We ran r²SCAN+U on triclinic Li<sub>5</sub>Cr<sub>3</sub>(PO<sub>4</sub>)<sub>4</sub> in P1 and found that its mean atoms-in-molecules (AIM) basin volume for Li is 3.2 Å3, its mean atoms-in-molecules (AIM) basin volume for Cr is 10.6 Å3, its mean atoms-in-molecules (AIM) basin volume for P is 2.8 Å3 and its mean atoms-in-molecules (AIM) basin volume for O is 14.9 Å3.

When monoclinic AgBi<sub>2</sub> in C2/m is calculated with r²SCAN+rVV10, the mean atoms-in-molecules (AIM) basin volume for Ag is 20.7 Å3 and the mean atoms-in-molecules (AIM) basin volume for Bi is 30.4 Å3.

When tetragonal NiPd<sub>2</sub>Ag in P4/mmm is calculated with r2SCAN meta-GGA, the mean atoms-in-molecules (AIM) basin volume for Ni is 10.6 Å3, the mean atoms-in-molecules (AIM) basin volume for Pd is 15.8 Å3 and the mean atoms-in-molecules (AIM) basin volume for Ag is 15.8 Å3.

We ran r²SCAN+U on perovskite YbFeO<sub>3</sub> and found that its mean atoms-in-molecules (AIM) basin volume for Yb is 11.9 Å3, its mean atoms-in-molecules (AIM) basin volume for Fe is 7.3 Å3 and its mean atoms-in-molecules (AIM) basin volume for O is 12.0 Å3.

When orthorhombic CoGa<sub>2</sub>Al<sub>6</sub> in Immm is calculated with r2SCAN meta-GGA, the mean atoms-in-molecules (AIM) basin volume for Co is 33.4 Å3, the mean atoms-in-molecules (AIM) basin volume for Ga is 30.7 Å3 and the mean atoms-in-molecules (AIM) basin volume for Al is 9.6 Å3.

We ran r²SCAN+rVV10 on NaAu(CN3S2)2·3H2O in P-1 and found that its mean atoms-in-molecules (AIM) basin volume for S is 22.2 Å3.

We ran r2SCAN meta-GGA on BaLaIn4 in F-43m and found that its mean atoms-in-molecules (AIM) basin volume for Ba is 27.9 Å3, its mean atoms-in-molecules (AIM) basin volume for La is 27.7 Å3 and its mean atoms-in-molecules (AIM) basin volume for In is 29.5 Å3.

When orthorhombic C<sub>10</sub>H<sub>4</sub>S<sub>4</sub> in C222<sub>1</sub> is calculated with r²SCAN+rVV10, the mean atoms-in-molecules (AIM) basin volume for C is 10.8 Å3, the mean atoms-in-molecules (AIM) basin volume for H is 6.1 Å3 and the mean atoms-in-molecules (AIM) basin volume for S is 25.1 Å3.

When monoclinic CsCeP<sub>2</sub>S<sub>6</sub> in P2<sub>1</sub>/c is calculated with r²SCAN+rVV10, the mean atoms-in-molecules (AIM) basin volume for Cs is 37.4 Å3, the mean atoms-in-molecules (AIM) basin volume for Ce is 20.3 Å3, the mean atoms-in-molecules (AIM) basin volume for P is 10.6 Å3 and the mean atoms-in-molecules (AIM) basin volume for S is 29.6 Å3.

When orthorhombic Zr<sub>6</sub>PtC<sub>4</sub> in Cmcm is calculated with r2SCAN meta-GGA, the mean atoms-in-molecules (AIM) basin volume for Zr is 13.1 Å3, the mean atoms-in-molecules (AIM) basin volume for Pt is 28.3 Å3 and the mean atoms-in-molecules (AIM) basin volume for C is 15.1 Å3.

When C13H13FO4S in P-1 is calculated with r²SCAN+rVV10, the mean atoms-in-molecules (AIM) basin volume for C is 9.4 Å3, the mean atoms-in-molecules (AIM) basin volume for H is 6.3 Å3, the mean atoms-in-molecules (AIM) basin volume for O is 16.4 Å3, the mean atoms-in-molecules (AIM) basin volume for S is 15.7 Å3 and the mean atoms-in-molecules (AIM) basin volume for F is 16.8 Å3.

We ran r²SCAN+rVV10 on FrSrAt3 in Cmcm and found that its mean atoms-in-molecules (AIM) basin volume for Fr is 45.8 Å3, its mean atoms-in-molecules (AIM) basin volume for Sr is 21.2 Å3 and its mean atoms-in-molecules (AIM) basin volume for At is 62.2 Å3.

We ran r2SCAN meta-GGA on tetragonal LaRu<sub>2</sub>Al<sub>2</sub>B in P4/mmm and found that its mean atoms-in-molecules (AIM) basin volume for La is 21.9 Å3, its mean atoms-in-molecules (AIM) basin volume for Ru is 22.5 Å3, its mean atoms-in-molecules (AIM) basin volume for Al is 12.4 Å3 and its mean atoms-in-molecules (AIM) basin volume for B is 9.1 Å3.

We ran r2SCAN meta-GGA on orthorhombic La<sub>12</sub>InGa<sub>5</sub> in Immm and found that its mean atoms-in-molecules (AIM) basin volume for La is 31.2 Å3, its mean atoms-in-molecules (AIM) basin volume for In is 50.2 Å3 and its mean atoms-in-molecules (AIM) basin volume for Ga is 31.6 Å3.

When monoclinic CaSb<sub>3</sub> in C2/m is calculated with r²SCAN+rVV10, the mean atoms-in-molecules (AIM) basin volume for Ca is 15.6 Å3 and the mean atoms-in-molecules (AIM) basin volume for Sb is 34.6 Å3.

When HfZrMoNi in F-43m is calculated with r2SCAN meta-GGA, the mean atoms-in-molecules (AIM) basin volume for Hf is 14.8 Å3, the mean atoms-in-molecules (AIM) basin volume for Zr is 14.2 Å3, the mean atoms-in-molecules (AIM) basin volume for Mo is 22.1 Å3 and the mean atoms-in-molecules (AIM) basin volume for Ni is 17.3 Å3.